Simulation summary

Crystal & Space group & System & Theory & Band gap of the bands used, in HSE06 with spin-orbit coupling [eV] \\
\hline
InRhS3 & I41/amd & temperature: 600, bands: hse06, carriers: electrons, doping: 19 & r2SCAN's bands fitted to HSE06's (with spin-orbit coupling) & 1.64 \\
tetragonal ordered InAs$_{0.5}$P$_{0.5}$ & I$\bar{4}$2d, No. 122 & - & r2SCAN's bands fitted to HSE06's (with spin-orbit coupling) & 1.06 \\